Calculated properties

1. Cu$_{16}$Ge$_{8}$HgS$_{32}$Zn$_{7}$ in P$\bar{4}$2m, (221) face: r²SCAN (remark: may be polar) surface energy 0.61 J/m²
2. Fe$_{13}$Pt$_{3}$ in Pm$\bar{3}$m, (221) face: r²SCAN surface energy 2.42 J/m²
3. Ca$_{3}$Mg$_{2}$Ni$_{13}$ in R$\bar{3}$m, (11$\bar{2}$9) face: r²SCAN surface energy 1.56 J/m²
4. triiron silicide in P4/mmm, (110) face: r²SCAN surface energy 1.78 J/m²
5. NZr$_{2}$ in P$\bar{3}$m1, (10$\bar{1}$0) face, 5.6 Å film: HSE (remark: doubtful: it includes the strain energy of another functional's geometry) surface energy 2.42 J/m²
6. As$_{2}$Pt$_{2}$Sr in P2$_{1}$/c, (001) face, 13.3 Å film: PET-OMAD-S (machine-learned potential) surface energy 0.67 J/m²
7. Ge$_{2}$Ir$_{3}$Te in Pnma, (021) face: r2SCAN+rVV10 surface energy 1.39 J/m²
8. As$_{2}$BiCs$_{4}$KSi in P2$_{1}$/m, (101) face: r²SCAN surface energy 0.15 J/m²